| Crystal | Symmetry | Theory | Result |
|---|---|---|---|
| MoCo2Ru | P4/mmm | r2SCAN | interband ε$_2$ at 0.5 eV 51; interband ε$_2$ at 0.75 eV 72; interband ε$_2$ at 1 eV 69; interband ε$_2$ at 1.25 eV 61; interband ε$_2$ at 1.5 eV 54; interband ε$_2$ at 2 eV 47 |
| Bi$_4$InSr$_2$ | P$\bar{4}$m2, no. 115 | r2SCAN+rVV10 | interband ε$_2$ at 0.5 eV 36; interband ε$_2$ at 0.75 eV 12; interband ε$_2$ at 1 eV 4.1; interband ε$_2$ at 1.25 eV 5.4; interband ε$_2$ at 1.5 eV 5.2; interband ε$_2$ at 2 eV 6.1 |
| HfTeSe | P3m1 | r2SCAN+rVV10 | interband ε$_2$ at 0.5 eV 0.00; interband ε$_2$ at 0.75 eV 0.01; interband ε$_2$ at 1 eV 2.8; interband ε$_2$ at 1.25 eV 7.2; interband ε$_2$ at 1.5 eV 15; interband ε$_2$ at 2 eV 17 |
| Zr$_8$C$_3$O$_2$ | C2/m, no. 12 | r2SCAN | interband ε$_2$ at 3 eV 11; interband ε$_2$ at 5 eV 8.7 |
| InRu$_3$Hf$_2$ | P4/mmm, no. 123 | r2SCAN | interband ε$_2$ at 3 eV 18; interband ε$_2$ at 5 eV 11 |
| In$_3$NbHf$_4$ | P4/mmm, no. 123 | r2SCAN | interband ε$_2$ at 3 eV 18; interband ε$_2$ at 5 eV 9.7 |
| Tb2CdGe2 | P4/mbm | r2SCAN | interband ε$_2$ at 3 eV 21; interband ε$_2$ at 5 eV 8.2 |
| Ru$_2$Y$_2$Ge | C2/c, no. 15 | r2SCAN | interband ε$_2$ at 0.5 eV 43; interband ε$_2$ at 0.75 eV 41; interband ε$_2$ at 1 eV 37; interband ε$_2$ at 1.25 eV 30; interband ε$_2$ at 1.5 eV 28; interband ε$_2$ at 2 eV 24 |